Calculated properties

Calculations on Rb2LiScCl6 in Fm-3m, #225 with hybrid DFT (HSE06) yield a calculated smallest direct band-gap energy E_g,dir of 5.35 eV and a calculated band gap in the presence of spin-orbit coupling of 5.32 eV.
With r2SCAN+rVV10, we obtain for a (102) slab of HgBeTe2 in I-42d, #122 a VBM depth below vacuum of 5.35 eV.
Calculations on BaLu2ZnSe5 in I4/mcm, #140 with PET-MAD-S 1.6 (machine-learned potential) (remark: without LO-TO splitting) yield a highest optical phonon frequency at Γ of 281 cm⁻¹.
With anisotropic Eliashberg theory in r2SCAN, we obtain for HfTi2N2 in Immm, #71 an anisotropic Migdal–Eliashberg critical temperature T_c calculated with r²SCAN of 0.3 K.